Computed values

| crystal | space group | functional | result |
|---|---|---|---|
| BaAg2In5 | Immm | r²SCAN | electrons per atom (filled shells, In 5p) 2.2; band centre from the Fermi level (filled shells, In 5p) -3.06 eV |
| La6CoRuSn2 | I4/mmm | r²SCAN | electrons per atom (filled shells, La 5d) 2.1; band centre from the Fermi level (filled shells, La 5d) -2.06 eV; electrons per atom (filled shells, La 4f) 0.2; band centre from the Fermi level (filled shells, La 4f) -1.70 eV; electrons per atom (filled shells, Co 3d) 7.9; band centre from the Fermi level (filled shells, Co 3d) -2.40 eV |
| Tl3CoCl6 | Cmc21 | r2SCAN+U+rVV10 | electrons per atom (filled shells, Tl 6s) 1.8; band centre from the Fermi level (filled shells, Tl 6s) -3.27 eV; electrons per atom (filled shells, Tl 6p) 0.9; electrons per atom (filled shells, Co 3d) 7.2; band centre from the Fermi level (filled shells, Co 3d) -3.59 eV; electrons per atom (filled shells, Cl 3p) 5.4 |
| Ni6Sn2B | Fm-3m | r²SCAN | electrons per atom (filled shells, B 2p) 2.7; band centre from the Fermi level (filled shells, B 2p) -4.97 eV |
| Tl2MnNp2Se6 | C2/m | r2SCAN+rVV10 | electrons per atom (filled shells, Tl 6s) 1.9; band centre from the valence band top (filled shells, Tl 6s) -4.47 eV; electrons per atom (filled shells, Tl 6p) 0.9; electrons per atom (filled shells, Mn 3d) 5.3; band centre from the valence band top (filled shells, Mn 3d) -2.93 eV; electrons per atom (filled shells, Np 6d) 2.3 |
| Sr2Rh3PtGe4 | P-4m2 | r²SCAN | electrons per atom (filled shells, Rh 4d) 8.5; band centre from the Fermi level (filled shells, Rh 4d) -2.73 eV; electrons per atom (filled shells, Pt 5d) 9.0; band centre from the Fermi level (filled shells, Pt 5d) -4.06 eV; electrons per atom (filled shells, Ge 4s) 1.5; band centre from the Fermi level (filled shells, Ge 4s) -9.12 eV |
| Zr3Cu2 | P4/mmm | r²SCAN | electrons per atom (filled shells, Zr 4d) 3.2; band centre from the Fermi level (filled shells, Zr 4d) -1.77 eV; electrons per atom (filled shells, Cu 3d) 9.6; band centre from the Fermi level (filled shells, Cu 3d) -3.41 eV |
| CaRh2GaGe | I4mm | r²SCAN | electrons per atom (filled shells, Rh 4d) 8.5; band centre from the Fermi level (filled shells, Rh 4d) -2.61 eV; electrons per atom (filled shells, Ga 4s) 1.3; band centre from the Fermi level (filled shells, Ga 4s) -6.64 eV; electrons per atom (filled shells, Ga 4p) 2.3; band centre from the Fermi level (filled shells, Ga 4p) -2.91 eV |
| Mg3Pd2Al9 | Immm | r²SCAN | electrons per atom (filled shells, Pd 4d) 9.3; band centre from the Fermi level (filled shells, Pd 4d) -4.28 eV; electrons per atom (filled shells, Al 3p) 2.5; band centre from the Fermi level (filled shells, Al 3p) -3.64 eV |
| SmFe2Ge2 | I4/mmm | r²SCAN | electrons per atom (filled shells, Sm 5d) 2.3; band centre from the Fermi level (filled shells, Sm 5d) -2.64 eV; electrons per atom (filled shells, Fe 3d) 6.7; band centre from the Fermi level (filled shells, Fe 3d) -2.72 eV; electrons per atom (filled shells, Ge 4s) 1.4; band centre from the Fermi level (filled shells, Ge 4s) -9.24 eV |
| AgVSe2 | Pbcm | r²SCAN | electrons per atom (filled shells, Ag 4d) 9.8; band centre from the valence band top (filled shells, Ag 4d) -4.45 eV; electrons per atom (filled shells, V 3d) 3.8; band centre from the valence band top (filled shells, V 3d) -1.88 eV; electrons per atom (filled shells, Se 4p) 4.6; band centre from the valence band top (filled shells, Se 4p) -3.54 eV |
| YPdGa | P-6m2 | r²SCAN | electrons per atom (filled shells, Ga 4p) 2.4; band centre from the Fermi level (filled shells, Ga 4p) -2.20 eV |